According to CAM-B3LYP, CsLiAuBi in Ama2 has a calculated band gap E_g of 2.9 eV. At the DFT-HSE06 level, C3H10Cu2N14 in #2 shows a largest unsigned sphere-projected magnetic moment among copper sites of 0.68 Bohr magnetons. According to r²SCAN+rVV10, P-3m1 Ta2C(0001) on Pm-3m Cu3Au(111) has a work of interfacial separation of 4.23 J/m^2, a shortest nearest-neighbour distance across the interface of 2.58 Å and a contact potential across the interface of 0.06 eV. According to r²SCAN+rVV10, Ba2InSbO in #11 has a linear pressure coefficient of E_g of -71.7 meV/GPa, a calculated ∂E_g/∂(ln V) of 2.51 eV, a calculated change in the smallest direct energy gap per unit volumetric strain of 2.30 eV and a bulk modulus under hydrostatic loading of 35.0 GPa. According to r²SCAN+U, Ni3Mn2V(PO4)6 in #146 has an average QTAIM charge of Ni of 1.53 e, an average QTAIM charge of Mn of 1.81 e, an average QTAIM charge of V of 2.45 e, an average QTAIM charge of P of 3.89 e and an average QTAIM charge of O of -1.42 e. At the DFT-r2SCAN level, CoRh5Al4 in P4/mmm shows a d ln M/d ln V of 0.13 and a bulk modulus under hydrostatic loading of 212 GPa. At the DFT-r2SCAN level, ZrNb2Si in Cmcm shows a real dielectric function ε_1(633 nm) of 2.2 and an imaginary dielectric function ε_2(633 nm) of 24. According to DFT-r2SCAN, a rhenium atom occupying a gallium site in non-crystalline InGaZnO (atomic ratio In:Ga:Zn:O = 14.3:14.3:14.3:57.1) (averaged over sites, E_F − E_v = 0, μ(Re) = E(hcp Re) and μ(Ga) = E(α-Ga) per atom) (remark: the same calculation in HSE06 failed its lab check; a learned potential made the glass; only 2 of 6 sites gave a value) has an E_form for charge state -1 of 6.39 eV. According to DFT-r2SCAN, pyroxene-type BiGaO3 (ε_[001] = -2.4%, uniaxial) has a calculated band gap E_g of 2.4 eV. According to r²SCAN+rVV10, CsAuTe in #51 (for T = 300 K) has an upper cut-off frequency enclosing 50% of the integrated spectral thermal conductivity κ(ω) for 100 nm grains of 25 cm^-1 and an upper cut-off frequency enclosing 90% of the integrated spectral thermal conductivity κ(ω) for 100 nm grains of 137 cm^-1. At the DFT-PBEsol level, LaPdGa in Imm2 shows an E_form of -0.8 eV atom⁻¹. At the DFT-r2SCAN level, BaAl(BO3)F2 (BABF) in #190 shows an effective e_33 along the optimum direction of 0.13 C/m2, a highest longitudinal piezoelectric charge constant d of 1.6 pC/N, a maximum shear piezoelectric response d_shear of 3.1 pC/N, a hydrostatic charge coefficient d_h (absolute value) of 0.0 pC/N, a largest longitudinal piezoelectric voltage constant of 20.0 mV m/N and a max. coupling kt² of 0.1 %. At the r²SCAN shifted to the HSE06 gap level, FrBiF6 in R-3 shows a n_∞ of 1.54, an electronic part of the relative permittivity (ε_el) of 2.37, a real part of the complex refractive index at 589 nm of 1.56, a Δn(λ → ∞) of 0.007, a 589 nm birefringence of 0.006 and an Abbe number V_d of 44. At the DFT-HSE06 level, BaReO3 in #12 shows an E_form of -2.2 eV atom⁻¹. According to r²SCAN+rVV10, C12H12MnN10O2S2 in #14 has an E_form of -0.1 eV atom⁻¹. According to DFT-PBEsol, Zr2Pt2GaBi in #122 has a lowest zone-center optical phonon frequency (negative if imaginary) of 81.92 cm^-1.